Simulation summary

Task: estimate the DFT (r2SCAN) result for LaAu2InAl (space group P4/nmm).
Answer: In quadrupolar coupling magnitude 104 MHz, highest In NQR frequency 17.3 MHz, V$_{zz}$ at the Al nucleus -0.34 ×10²¹ V/m², asymmetry parameter η of the Al EFG tensor 0.00, Al quadrupolar coupling magnitude 1.21 MHz and highest Al NQR frequency 0.362 MHz

Task: estimate the DFT (r2SCAN) result for LaMgNi$_{8}$B$_{2}$ (space group P6/mmm).
Answer: Mg quadrupolar coupling magnitude 2.34 MHz, highest Mg NQR frequency 0.701 MHz, V$_{zz}$ at the B nucleus -0.71 ×10²¹ V/m², asymmetry parameter η of the B EFG tensor 0.00, B quadrupolar coupling magnitude 0.698 MHz and highest B NQR frequency 0.349 MHz